DFT results

HSE06 gives NH4Zn(NH3)PO4 [P21/c] a theoretical band gap of 6.18 eV.

r²SCAN predicts that AlCu5Ni6 [Immm] has a largest spin moment within a sphere of 0.13 μB.

r2SCAN shifted to the HSE06 gap predicts that SrPd(PO4)2 [P-3] has a refractive index at long wavelengths of 2.08, an electronic permittivity of 4.34, a refractive index at 589 nm of 2.22, a birefringence at long wavelengths of 0.110, a birefringence at 589 nm of 0.134 and a Abbe number of 9.5.

HSE06 predicts that the N_O-Ca_Y complex in cubic yttrium sesquioxide [Ia-3] has a transition level above valence band (+3/+2) of 1.41 eV, a transition level below conduction band (+3/+2) of 4.25 eV, a transition level above valence band (+2/+1) of 2.08 eV, a transition level below conduction band (+2/+1) of 3.58 eV, a transition level above valence band (+1/-1) of 2.15 eV and a transition level below conduction band (+1/-1) of 3.51 eV.